Ca₃CTe (P1̄, #2) by r²SCAN → ΔHf -0.8 eV/atom
CaY₂O₄ (Cmcm, #63), Y_Ca defect by r2SCAN with HSE06 band edges (remark: further charges may be stable) → donor level (+1/0) above Ev 4.70 eV, donor level (+1/0) below Ec 0.02 eV
Cs₂Ni₃F₈ (C2/m, #12) by r2SCAN+U → ΔHf -2.5 eV/atom
KCoTiS₃ (P2₁/m, #11) by r²SCAN → average Bader volume per K atom 20.6 Å³, average Bader volume per Co atom 11.8 Å³, average Bader volume per Ti atom 9.1 Å³, average Bader volume per S atom 26.9 Å³
Sc₂CoSi₂ (C2/m, #12) by r²SCAN → average Co spin magnetic moment within the atomic sphere 0.64 Bohr magnetons
monoclinic GaAlO3 (C2/m), O vacancy, site 4i at 0.5 0 0.24, in the growth that favours it most by r2SCAN with HSE06 band edges (remark: further charges may be stable) → defect formation energy E^f for a mid-gap Fermi level 0.99 eV
cubic Y₂O₃, Ge_Y defect, on the 8a site, fractional coordinates 0, 0, 0 by r2SCAN with HSE06 band edges → emission bandwidth at 300 K for hole capture by a center of charge -1 0.69 eV
Sm₂(CN₂)NCl (Cmmm, #65) by r²SCAN → occupation n_3p per Cl atom 5.5, occupied Cl 3p band center relative to the valence band maximum -4.11 eV
CoPdB₂ (Pmc2₁, #26), superlattice with 1/1 periodicity by HSE → ΔHf 0.0 eV/atom
TiCd3 (P-6m2) by r2SCAN+rVV10 → net magnetization 0.4 μ_B/atom
TlV2O6 (C2/m) by r²SCAN → imaginary part of the interband dielectric function at 3 eV 2.4, imaginary part of the interband dielectric function at 5 eV 4.3
Ti5S8 (C2/m) by r²SCAN → ratio of bulk modulus to shear modulus 1.40, longitudinal sound velocity vL 6.41 km/s, vt 3.88 km/s, average sound velocity 4.29 km/s, Debye characteristic temperature 486 K, minimum lattice thermal conductivity κ_min 1.1 W/m-K
Cu5Zn4 (I4/mmm) by r²SCAN → optical dielectric constant (real part, 633 nm) -13, absorptive part ε2 of the complex permittivity for 633 nm light 3.1
SrBi₇Ti₆O₂₄ (P1, #1) by r²SCAN → energy above the ground-state hull 18 meV per atom, atomisation energy per atom 5.38 eV/atom, density 7.54 g cm⁻³, formation enthalpy with spin-orbit coupling -2.285 eV/atom
Y₂Nb₄In₃C₃ (C2/c, #15) by r²SCAN → ΔHf -0.6 eV/atom
ZrTi₂VC₄ (C2/m, #12) by PET-MAD-S 1.6 (machine-learned potential) → ΔHf -0.9 eV/atom
Ca₃AuGe₃ (C2/m, #12) by r²SCAN → G 40.5 GPa, elastic modulus (E) 97.7 GPa, transverse contraction ratio 0.21, density 5.47 g cm⁻³, incompressibility K 54.2 GPa, universal elastic anisotropy (AU) 0.20
MnZn₃Se₄ (P4̄2m, #111) by GGA-PBEsol → bulk elastic modulus 62 GPa
C₁₆H₁₀FNOS (P1̄, #2) by r2SCAN+rVV10 → electron band mass 3.30 mₑ
Mg₂Au₅Zn (Pbam, #55) by r²SCAN → ωp 7.06 eV, RMS Fermi velocity 11.0 ×10⁵ m/s, resistivity–mean free path product (ρλ) 11.4 ×10⁻¹⁶ Ω m², minimum plasma frequency 6.86 eV, maximum plasma energy ħω_p 7.38 eV, ρλ product along the best axis 10.7 ×10⁻¹⁶ Ω m²
Co₂Sn₃S₃ (R3̄, #148) by r²SCAN → ⟨q_Bader⟩(Co) 0.10 e, ⟨q_Bader⟩(Sn) 0.78 e, ⟨q_Bader⟩(S) -0.85 e
Na₂AgAuTe₂ (P6̄m2, #187) by r2SCAN+rVV10 → volume 26 A^3/atom
Ni₄PdIn (F4̄3m, #216) by r²SCAN → free-carrier plasma energy without interband screening 5.24 eV, plasmonic figure of merit −ε′/ε″ at 633 nm 0.49, solar absorptance at zero transmittance 33 %, visible transmittance T_vis at a film thickness of 10 nm 26 %, absorptive part ε2 of the interband dielectric function averaged from 800 to 2500 nm 37
KCrSe₂ (R3m, #160) by HSE → theoretical Eg^dir 2.12 eV